At the BLYP level, Rb2CuVS4 (Fddd) shows a conventional cell volume (Z = 8) of 1930 Å³.

At the PBEsol level, BiRhCa (Pnma) shows a conventional cell volume of 270.1 Å³ and a number of formula units Z of 4.

According to PET-OMat-S (machine-learned potential), Al$_5$ScLu$_4$ (P4/mmm) has a conventional cell volume (10 atoms) of 212.9 Å³.

At the r2SCAN+rVV10 level, PaTl3Po4 (Cmmm) shows a conventional cell volume of 605.0 Å³ and a number of formula units Z of 2.

At the r2SCAN+U level, Ni2Ge3O8 (C2/m) shows a conventional cell volume of 265.7 Å³ and a number of atoms in the cell of 26.

At the PBEsol level, Li$_5$Na (P-62m) shows a conventional cell volume of 136.7 Å³ and a number of formula units Z of 1.

According to MACE-MPA-0 (machine-learned potential), Zn$_2$PdNi$_3$La$_4$ (Cm) has a conventional cell volume (20 atoms) of 427.8 Å³.

At the r2SCAN+D4 level, C7H10BN3 (Cc) shows a conventional cell volume (Z = 4) of 815.6 Å³ and a volume per atom of 9.710 Å³.

According to r2SCAN+D4, Pt$_7$Te$_2$ (R32) has a conventional cell volume (hexagonal axes) of 460.4 Å³ and a number of atoms in the cell of 27.

According to SevenNet-l3i5 (machine-learned potential), CaRuO2S (P4/mmm) has a conventional cell volume (Z = 1) of 74.86 Å³.

At the MACE-MPA-0 (machine-learned potential) level, TaAu3 (P4/nmm) shows a conventional cell volume of 144.4 Å³ and a number of formula units Z of 2.

At the rVV10 level, C4H4I2ZnN2 (C2/c) shows a conventional cell volume (52 atoms) of 781.0 Å³.